DFT results

Compound  Symmetry  System  Functional  Result
KHPo  Pm  -  r2SCAN+rVV10  energy of formation -0.57 eV per atom
CuV₆O₁₅  P1̄, #2  (011) surface, 2 O termination above Cu  r²SCAN  work function 5.85 eV
LiTiO2  Fddd  -  r2SCAN+U  nearest neighbours (Li–O) 2.04 Å; nearest neighbours (Ti–O) 2.04 Å
In₃Te₄  R3̄m, #166  -  r2SCAN+rVV10  width of hyperbolic range 0.40 eV; mean interband ε2 from 800 to 2500 nm 10